Task: estimate the a dielectric-dependent hybrid + spin-orbit coupling result for the β-Ga2O3–β-AlxIn1−xGaO3 (x = 0.75) heterointerface on β-Al0.75In0.25GaO3(−201).
Answer: CBO (β-Al0.75In0.25GaO3 relative to β-Ga2O3) 0.546 eV, calculated E_g(β-Ga2O3) 5.038 eV and calculated E_g(β-Al0.75In0.25GaO3) 5.516 eV

Q: What does r2SCAN meta-GGA give for MgRh6SiP3 [P-6m2]?
A: The Bader partial charge averaged over Mg sites is 1.66 e, the Bader partial charge averaged over Rh sites is -0.30 e, the Bader partial charge averaged over Si sites is 0.81 e and the Bader partial charge averaged over P sites is -0.22 e.

Task: estimate the r²SCAN with HSE06 band edges result for the Sn_Mg defect in MgSn2O3 [Pnma] (in the growth that favours it most).
Answer: formation energy with the Fermi level at midgap 1.36 eV

Task: estimate the r2SCAN meta-GGA result for YRhB4 [Pbam].
Answer: mean on-site interatomic force constant (IFC) for Y 192 N/m, mean on-site interatomic force constant (IFC) for Rh 250 N/m and mean on-site interatomic force constant (IFC) for B 231 N/m

Task: estimate the PBEsol+DMFT result for Pt7Ni [Fm-3m].
Answer: highest long-lived on-site d-electron moment in the paramagnetic (PM) phase 0.776 μB and largest equal-time local magnetic moment of any d shell 1.052 μB

Q: What does r2SCAN meta-GGA give for BaMg2PtAg [I4mm]?
A: The Mg quadrupolar coupling magnitude is 5.81 MHz, the highest ν_NQR(Mg) is 1.72 MHz, the V_zz at the Ag nucleus is -10.6 ×10²¹ V/m² and the Ag quadrupolar asymmetry parameter η_Q is 0.00.

Q: What does r2SCAN meta-GGA give for AgSbSO2F6 [P21/c]?
A: The n(Ag 4d) per atom summed over filled states is 9.9, the band center ε_4d − E_VBM of occupied Ag states is -0.33 eV, the n(Sb 5s) per atom summed over filled states is 0.6, the band center ε_5s − E_VBM of occupied Sb states is -9.30 eV, the n(Sb 5p) per atom summed over filled states is 0.8 and the band center ε_5p − E_VBM of occupied Sb states is -6.17 eV.

Q: What does DFT (PBEsol) give for CoPt7 [Fm-3m] (+2% biaxial strain in the (001) plane, other dimensions held) (remark: doubtful)?
A: The magnetization M is 0.49 μ_B/atom.